Calculated properties

orthorhombic YMgInSe3 (Cmcm, orthorhombic)
functional: r2SCAN+rVV10
cell volume: 651.8 Å³
number of atoms in the cell: 24

orthorhombic B2SbP (Pmc2_1, orthorhombic)
functional: PET-OMat-S (machine-learned potential)
cell volume: 118.3 Å³
number of formula units Z: 2
volume per atom: 14.78 Å³

rhombohedral LiCo3Ge2O8 (R-3m, rhombohedral)
functional: r2SCAN+U
cell volume (hexagonal axes): 417.9 Å³
number of atoms in the cell: 42

monoclinic Ca3SnPb2Se6 (C2/m, monoclinic)
functional: PBEsol
cell volume: 640.1 Å³
number of atoms in the cell: 24